Simulation summary

crystal & space group & system & method & remark & result \\
\hline
Pd2VTe4 & C2/m & - & DFT-r2SCAN & - & volume 23.7 Å³/atom \\
LaZnSi & I-4m2 & - & MACE-MPA-0 (machine-learned potential) & - & lowest optical phonon at the zone centre (negative if imaginary) 93.70 cm⁻¹ \\
Cu$_4$HgHf & F$\bar{4}$3m & - & DFT-HSE06 & - & volume 14.4 Å³/atom \\
InHgAsSe & R3m & - & r²SCAN + spin-orbit coupling & The undoped crystal's own electrons and holes change the coefficient by 10 μV/K or more up to 10¹⁹ per cm³ at 300 K, up to 10¹⁹ at 600 K and up to 10²⁰ at 900 K, and the second set's often at heavier doping and lower temperature too. Those values, of which some even have their sign reversed, hang on the gap, and on giving electrons and holes the same relaxation time. r2SCAN can close a real gap & undoped conductivity over relaxation time (300 K) 0.46 ×10¹⁸ per Ω m s; undoped conductivity over relaxation time (600 K) 1.4 ×10¹⁸ per Ω m s; undoped conductivity over relaxation time (900 K) 2.6 ×10¹⁸ per Ω m s \\
MgZnMnO4 & Imma & - & r²SCAN+U & - & distance to the next valence band of its spin 0.03 eV \\
Mo2O5 & Pnna & - & r²SCAN+U & - & formation energy -1.90 eV/atom \\
YTa7Se4 & Imm2 & far pair & HSE12 & - & density of states within about 0.4 eV of the Fermi level 0.281 states/eV per atom \\
SnGa$_3$Zn$_4$La$_2$ & P$\bar{4}$m2 & - & DFT-r2SCAN & - & field gradient Vzz (La) 5.75 ×10²¹ V/m²; field gradient's asymmetry (La) 0.25; quadrupole coupling size (La) 28.7 MHz; highest NQR line (La) 6.10 MHz; field gradient Vzz (Sn) -14.2 ×10²¹ V/m²; field gradient's asymmetry (Sn) 0.00 \\
FeCsCl$_4$ & Pnma & - & r²SCAN+U+rVV10 & - & gap slope with pressure -69.5 meV/GPa; computed gap slope with log volume 0.87 eV; computed least direct gap slope with log volume 0.87 eV; log moment slope with log volume 0.03; hydrostatic bulk modulus 12.5 GPa \\
RuLiCs$_2$Br$_6$ & P$\bar{3}$m1 & - & DFT-HSE06 & - & computed least direct gap 1.99 eV \\
CsBi5S8 & C2/m & - & r²SCAN+rVV10 & - & bulk over shear modulus 2.23; longitudinal sound speed 3.07 km/s; transverse sound speed 1.63 km/s; mean sound speed 1.82 km/s; Debye temperature 177 K; minimum lattice thermal conductivity 0.38 W/(m K) \\
PuCoZnO$_6$ & P$\bar{3}$1c & - & r²SCAN+U & - & mean Bader basin volume (Zn) 8.9 Å³; mean Bader basin volume (Co) 7.1 Å³; mean Bader basin volume (Pu) 12.9 Å³; mean Bader basin volume (O) 11.6 Å³ \\
Sn$_2$GaMg & Cmmm & - & DFT-r2SCAN & - & mean Bader charge (Mg) 1.51 e; mean Bader charge (Ga) -0.13 e; mean Bader charge (Sn) -0.69 e \\
K2CuMnSe4 & Fddd & - & r²SCAN+rVV10 & - & field gradient Vzz (K) 0.65 ×10²¹ V/m²; field gradient's asymmetry (K) 0.94; quadrupole coupling size (K) 0.947 MHz; highest NQR line (K) 0.539 MHz; field gradient Vzz (Cu) -0.37 ×10²¹ V/m²; field gradient's asymmetry (Cu) 0.07 \\
Zn$_2$Pd$_8$Mg & C2/m & - & DFT-r2SCAN & - & states at the Fermi level 0.45 per eV per atom \\
Ta2Co3NiSi4 & C222 & on the lattice of Hf2Co3NiSi4 & DFT-PBEsol & - & bulk modulus 185 GPa \\